Calculated properties

Q: What does r2SCAN+rVV10 give for SiBOxNy glass (Si:B = 65:35, O:N = 35:65) (remark: a learned potential made the glass)?
A: The vibrational contribution to the entropy at room temperature is 1.25 k_B per atom and the energy of zero-point motion is 119 meV/atom.

Task: estimate the r2SCAN+rVV10 result for SiYOxNy glass (Si:Y = 61:39, O:N = 71:29) (remark: a learned potential made the glass).
Answer: vibrational contribution to the entropy at room temperature 1.89 k_B per atom and energy of zero-point motion 89.9 meV/atom